First-principles data

cubic Sc5AgTe8 [F-43m, cubic] was studied in r²SCAN+rVV10, where its phonon entropy at 50 K equals 101 J/(mol K), its phonon entropy at 100 K equals 245 J/(mol K), its phonon entropy at 200 K equals 448 J/(mol K), its phonon entropy at 298 K equals 580 J/(mol K), its phonon entropy at 600 K equals 819 J/(mol K) and its phonon entropy at 1000 K equals 995 J/(mol K).

Within r2SCAN, trigonal ordered Mg0.5Zn0.5PdAl [P-3m1, trigonal] is found to have an energy above hull (E_hull) of 85 meV per atom, a cohesive energy of 3.69 eV/atom, a density of states at the Fermi level of 0.21 per eV per atom, a γ_band of 1.50 mJ/(mol K²) and a crystallographic density Dx of 6.64 g cm⁻³.

Within r2SCAN, monoclinic Cu2NaF8 [C2/m, monoclinic] is found to have an energy above hull (E_hull) of 121 meV per atom, a cohesive energy of 3.11 eV/atom, a density of states at the Fermi level of 0.16 per eV per atom, a γ_band of 4.1 mJ/(mol K²) and a crystallographic density Dx of 3.54 g cm⁻³.

Y3Ir2Si2 [Cmcm] was studied in r2SCAN, where its energy above hull (E_hull) equals 0.0 meV per atom, its cohesive energy equals 6.21 eV/atom, its density of states at the Fermi level equals 0.46 per eV per atom, its γ_band equals 7.56 mJ/(mol K²), its crystallographic density Dx equals 8.41 g cm⁻³ and its formation energy E_f calculated with spin–orbit coupling (SOC) equals -1.071 eV/atom.

Within r2SCAN, CaMg9Zn3 [C2/m] is found to have an energy above hull (E_hull) of 8 meV per atom, a cohesive energy of 1.77 eV/atom, a density of states at the Fermi level of 0.35 per eV per atom, a γ_band of 10.7 mJ/(mol K²) and a crystallographic density Dx of 2.74 g cm⁻³.

Within r2SCAN, K4Cu3F10 [I4/mmm] is found to have an energy above hull (E_hull) of 19 meV per atom, a cohesive energy of 3.85 eV/atom, a density of states at the Fermi level of 0.14 per eV per atom, a γ_band of 5.6 mJ/(mol K²) and a crystallographic density Dx of 3.80 g cm⁻³.

Within r2SCAN, orthorhombic Ni7Sr2P4 [Pmn21, orthorhombic] is found to have an energy above hull (E_hull) of 17 meV per atom, a cohesive energy of 4.57 eV/atom, a density of states at the Fermi level of 0.59 per eV per atom, a γ_band of 18.1 mJ/(mol K²) and a crystallographic density Dx of 6.20 g cm⁻³.

Ca2NiCu3Ge4 [P-4m2] was studied in r2SCAN, where its energy above hull (E_hull) equals 53 meV per atom, its cohesive energy equals 4.00 eV/atom, its density of states at the Fermi level equals 0.46 per eV per atom, its γ_band equals 10.8 mJ/(mol K²) and its crystallographic density Dx equals 6.05 g cm⁻³.